Q: What does GFN1-xTB (tight binding) give for monoclinic In$_2$GaAlP$_4$ [Cm] ((100) plane strained biaxially by -1.2%)?
A: The E$_{strained}$ − E$_{unstrained}$ is 2.997 meV/atom and the mean biaxial stress (tension positive) is -1.695 GPa.

Task: estimate the r2SCAN result for orthorhombic FrCs$_3$Br$_4$ [Cmmm] (under biaxial strain of -2.25% in the (010) plane, other dimensions fixed).
Answer: E$_{strained}$ − E$_{unstrained}$ 5.677 meV/atom and mean biaxial stress (tension positive) -0.875 GPa

Q: What does r2SCAN give for trigonal Ga$_2$Al$_4$AsBi$_5$ [P3m1] ((11$\bar{2}$0) plane strained biaxially by -1%)?
A: The E$_{strained}$ − E$_{unstrained}$ is 1.695 meV/atom and the mean biaxial stress (tension positive) is -0.951 GPa.

Q: What does PBEsol give for MgAg2SnSe4 [I-42m] (-0.75% biaxial strain in the (110) plane)?
A: The E$_{strained}$ − E$_{unstrained}$ is 0.692 meV/atom and the mean biaxial stress (tension positive) is -0.511 GPa.

Task: estimate the PBEsol result for trigonal MgZn$_2$O$_3$ [P$\bar{3}$m1] ((0001) plane strained biaxially by +0.8%).
Answer: E$_{strained}$ − E$_{unstrained}$ 1.197 meV/atom and mean biaxial stress (tension positive) 2.671 GPa

Task: estimate the PET-MAD-S 1.6 (machine-learned potential) result for triclinic Ag$_2$Mo$_2$O$_7$ ((100) plane strained biaxially by +1%).
Answer: E$_{strained}$ − E$_{unstrained}$ 0.559 meV/atom and mean biaxial stress (tension positive) 0.685 GPa

Task: estimate the PET-MAD-S 1.6 (machine-learned potential) result for trigonal K4SeSO6 [P3m1] (-3% biaxial strain in the (0001) plane, other dimensions held).
Answer: E$_{strained}$ − E$_{unstrained}$ 9.256 meV/atom and mean biaxial stress (tension positive) -2.892 GPa

Q: What does AM05 give for cubic W$_3$Au [Pm$\bar{3}$n] (uniaxial [111] strain of +1.6%, laterally clamped)?
A: The E$_{strained}$ − E$_{unstrained}$ is 4.159 meV/atom and the applied uniaxial stress (σ > 0 for tension) is 5.454 GPa.

Task: estimate the r2SCAN result for rhombohedral CdGaSbS [R3m] ((11$\bar{2}$0) plane strained biaxially by -1.6%).
Answer: E$_{strained}$ − E$_{unstrained}$ 5.167 meV/atom and mean biaxial stress (tension positive) -1.782 GPa

Task: estimate the vdW-DF result for YFI2 [P63/mmc] (+3% biaxial strain in the (11-20) plane, other dimensions held).
Answer: E$_{strained}$ − E$_{unstrained}$ 8.696 meV/atom and mean biaxial stress (tension positive) 1.422 GPa

Q: What does EAM (force field) give for Cu4Al [P213] (+1% biaxial strain in the (001) plane)?
A: The E$_{strained}$ − E$_{unstrained}$ is 1.396 meV/atom and the mean biaxial stress (tension positive) is 1.728 GPa.

Q: What does HSE06 give for orthorhombic SnGe [Pmna] (under uniaxial strain of -1% in the [010] direction)?
A: The E$_{strained}$ − E$_{unstrained}$ is 0.835 meV/atom and the applied uniaxial stress (σ > 0 for tension) is -0.985 GPa.

Task: estimate the SevenNet-0 (machine-learned potential) result for chalcopyrite CuAlSe2 [I-42d] (+2% biaxial strain in the (100) plane).
Answer: E$_{strained}$ − E$_{unstrained}$ 3.632 meV/atom and mean biaxial stress (tension positive) 1.298 GPa